Simulation summary

Compound  Symmetry  Method  Remark  Result
NbTiSi  I4/mmm  PET-OMat-S (machine-learned potential)  -  conventional cell volume (12 atoms) 190.9 Å³
TcAu2Tl5  P-6  r2SCAN  -  volume of the conventional unit cell 1924 Å³; number of atoms in the cell 72
YZrCu₂Sn₂  P6̄m2  SOGGA11  -  unit cell volume 131.3 Å³; number of formula units Z 1
Ba-122 (Ba122)  -  PBE  doubtful  conventional cell volume 197.7 Å³; number of formula units Z 2
Ti4WCo  Cmmm  HISS+SOC  -  cell volume 183.4 Å³; number of formula units Z 2; volume per atom 15.28 Å³
Y₃LuO₆  Cm  MACE-MPA-0 (machine-learned potential)  -  cell volume V 271.5 Å³; number of formula units Z 2; volume per atom 13.57 Å³
lithium boron nitride  I4/mmm  r2SCAN+rVV10  -  cell volume 114.6 Å³; number of atoms in the cell 12
Zn3Sn2O7  Cmc21  r2SCAN  -  volume of the unit cell 531.4 Å³; number of formula units Z 4
Mg₂PdIn  P4/mmm  r2SCAN  -  unit cell volume 73.92 Å³; number of atoms in the cell 4; volume per atom 18.48 Å³
Mg5Ge3H  I4/mcm  PET-OMAD-S (machine-learned potential)  -  volume of the unit cell 625.5 Å³; number of formula units Z 4
Al₄P₃As  Pmm2  GFN1-xTB (tight binding)  -  unit cell volume 171.5 Å³; number of formula units Z 1; volume per atom 21.43 Å³
rhombohedral antimony  -  LDA  -  unit cell volume (hexagonal axes) 178.2 Å³; number of atoms in the cell 6